Crystal  Space group  Theory  Result
triclinic C₆H₁₆O₄SSn  P1̄  r2SCAN+rVV10  elastic stiffness C44 8.1 GPa; elastic stiffness C55 4.5 GPa; elastic stiffness C66 2.3 GPa; elastic stiffness C14 1.6 GPa; elastic stiffness C15 -0.8 GPa; elastic stiffness C16 -0.8 GPa
SrRhZn11  C2/m  r2SCAN  elastic stiffness C11 143 GPa; elastic stiffness C12 55.1 GPa; elastic stiffness C13 56.4 GPa; elastic stiffness C22 133 GPa; elastic stiffness C23 63.4 GPa; elastic stiffness C33 122 GPa
hexagonal Zr₃AsP₂  P6₃/mmc  r2SCAN  elastic stiffness C11 215 GPa; elastic stiffness C12 83.8 GPa; elastic stiffness C13 105 GPa; elastic stiffness C33 215 GPa; elastic stiffness C44 113 GPa
Sc5Rh4Zn  P4/mmm  r2SCAN  elastic stiffness C11 225 GPa; elastic stiffness C12 88.2 GPa; elastic stiffness C13 86.6 GPa; elastic stiffness C33 199 GPa; elastic stiffness C44 59.2 GPa; elastic stiffness C66 57.8 GPa
Ba2Au2Al  C2/m  r2SCAN  elastic stiffness C46 2.3 GPa
monoclinic HfInCuS₃  P2₁/m  r2SCAN  elastic stiffness C44 29.8 GPa; elastic stiffness C55 19.7 GPa; elastic stiffness C66 15.5 GPa; elastic stiffness C15 -0.2 GPa; elastic stiffness C25 0.3 GPa; elastic stiffness C35 24.1 GPa
B33 AlZr  -  r2SCAN  elastic stiffness C44 72.3 GPa; elastic stiffness C55 128 GPa; elastic stiffness C66 66.1 GPa
monoclinic U₃Na₉Si₄O₂₀F₂  P2/m  r2SCAN+U  elastic stiffness C46 2.2 GPa
tetragonal W₅Nb₄  I4/mmm  r2SCAN  elastic stiffness C11 412 GPa; elastic stiffness C12 167 GPa; elastic stiffness C13 165 GPa; elastic stiffness C33 429 GPa; elastic stiffness C44 76.4 GPa; elastic stiffness C66 72.1 GPa
trigonal Cs₃As₂Cl₉  P3̄m1  r2SCAN+rVV10  elastic stiffness C11 30.2 GPa; elastic stiffness C12 9.8 GPa; elastic stiffness C13 9.5 GPa; elastic stiffness C33 38.6 GPa; elastic stiffness C44 9.9 GPa; elastic stiffness C14 1.3 GPa
Ba3CrS5  P63/mcm  r2SCAN+rVV10  elastic stiffness C11 90.0 GPa; elastic stiffness C12 37.6 GPa; elastic stiffness C13 24.8 GPa; elastic stiffness C33 90.0 GPa; elastic stiffness C44 27.3 GPa
triclinic C₁₀H₉Mo₂N₃O₈  P1̄  r2SCAN+rVV10  elastic stiffness C24 -3.5 GPa; elastic stiffness C25 1.9 GPa; elastic stiffness C26 -0.2 GPa; elastic stiffness C34 -5.9 GPa; elastic stiffness C35 -6.7 GPa; elastic stiffness C36 -3.3 GPa
Y6Ge3S14  P3  r2SCAN  elastic stiffness C15 -0.1 GPa
MgZn7  Fm-3m  r2SCAN  elastic stiffness C11 112 GPa; elastic stiffness C12 57.4 GPa; elastic stiffness C44 9.5 GPa
triclinic Bi₄Cs₆O₉  P1̄  r2SCAN  elastic stiffness C11 36.6 GPa; elastic stiffness C12 12.2 GPa; elastic stiffness C13 15.3 GPa; elastic stiffness C22 44.9 GPa; elastic stiffness C23 13.5 GPa; elastic stiffness C33 29.8 GPa
La2Ni2Ga3Sn  Cmmm  r2SCAN  elastic stiffness C44 58.8 GPa; elastic stiffness C55 39.3 GPa; elastic stiffness C66 56.8 GPa